According to r2SCAN+rVV10, tetragonal RbS2 (space group I-42d) has a ΔE_hull of 24 meV/atom, a crystal binding energy relative to isolated atoms of 3.14 eV atom⁻¹ and a density of 2.66 g/cm^3.